Formula; Space group; Theory; Result
LiSrZrAu; F-43m; DFT (PBEsol); "unit cell volume (Z = 4) 364.2 Å³; volume per atom 22.76 Å³"
Bi2Se; I4_1/amd; PET-MAD-S 1.6 (machine-learned potential); "unit cell volume 385.6 Å³; number of formula units Z 4; volume per atom 32.13 Å³"
Ga3NPBi; P1; PET-OMat-S (machine-learned potential); "conventional cell volume 122.2 Å³; number of atoms in the cell 6; volume per atom 20.37 Å³"
Ba4SiGe; R-3m; DFT (r2SCAN); "cell volume V (hexagonal axes) 767.9 Å³; number of atoms in the cell 18"
Zr8CoNi3; P422; DFT (r2SCAN); "unit cell volume 219.2 Å³; number of formula units Z 1"
cristobalite-like GeSe2; I-42d; DFT (PBE); "cell volume V 354.3 Å³; number of atoms in the cell 12"
stannite Cu2HgSiTe4; I-42m; WC; volume of the unit cell (16 atoms) 448.1 Å³
α-lanthanum metaborate; -; r2SCAN+rVV10; "unit-cell volume 417.6 Å³; number of atoms in the cell 40"
Zr8Ni2AlGa; P422; N12; "conventional cell volume 230.2 Å³; number of atoms in the cell 12"
Mg2ZnIn2Se6; P1; DFT (r2SCAN); "volume of the conventional unit cell 301.0 Å³; number of atoms in the cell 11"
Eu2AlH6Cl; P-3m1; DFT (r2SCAN); "cell volume 143.1 Å³; number of formula units Z 1; volume per atom 14.31 Å³"
Mg2Ga2(CN2)5; P-1; r2SCANh; unit cell volume (19 atoms) 233.9 Å³